First-principles data

crystal & space group & experimental value & method & result \\
\hline
V$_{3}$Pb & Cmcm, no. 63 & - & PBEsol & mass density 9.546 g/cc; mean NN distance 2.519 Å; cell parameter a 5.589 Å; b 10.05 Å; unit-cell parameter c 4.460 Å; V-site bond length averaged over the 12 nearest neighbours 2.794 Å \\
MgPdC & Pmmn, no. 59 & - & r2SCAN & mass density 5.46 g/cc; energy above the convex hull of competing phases 344 meV atom⁻¹; cohesive energy per atom 4.61 eV/atom; N(E$_{F}$) 0.27 per eV per atom \\
Cs$_{2}$K$_{3}$Mg$_{4}$F$_{13}$ & I4/mmm, no. 139 & - & r2SCAN+rVV10 & mass density 3.88 g/cc; cohesive energy per atom 4.60 eV/atom \\
Ag$_{14}$Te & P4/nmm, no. 129 & - & r2SCAN+rVV10 & mass density 9.93 g/cc; energy above the convex hull of competing phases 26 meV atom⁻¹; cohesive energy per atom 3.11 eV/atom; N(E$_{F}$) 0.30 per eV per atom \\
zinc-blende ZnTe & - & density 5.636 g/cm³ (zincblende), cohesive energy 2.28 eV per atom (heats of formation) & r2SCAN & mass density 5.60 g/cc; energy above the convex hull of competing phases -403 meV atom⁻¹; cohesive energy per atom 2.43 eV/atom \\
Sc3MgIr4 & R-3m & - & r2SCAN & mass density 11.98 g/cc; energy above the convex hull of competing phases -1 meV atom⁻¹; cohesive energy per atom 6.23 eV/atom; N(E$_{F}$) 0.36 per eV per atom \\
NaSnP & P6$_{3}$mc, no. 186 & - & r2SCAN+rVV10 & mass density 3.70 g/cc; energy above the convex hull of competing phases 35 meV atom⁻¹; cohesive energy per atom 3.07 eV/atom \\
CrAu$_{6}$Al$_{2}$ & Fmmm, no. 69 & - & r2SCAN & mass density 14.4 g/cc \\